Computed values

Formula; Symmetry; Functional; Result
Cr1 Cu2 Ga1 O4; C2/m, #12; PBEsol+SOC; total spin moment 0.00 μB per formula unit
RbTlTe2O6; R3m; r2SCAN+rVV10; magnetic moment 0.00 μB per formula unit